{"formula": "Pcca BiGaO3(100) on Pmc2_1 ScAlN2(010) [wurtzite (10-10)]", "xc": "r2SCAN+rVV10", "work of separation [J/m²]": 2.35, "shortest distance across [Å]": 2.03, "interface dipole [eV]": 1.12}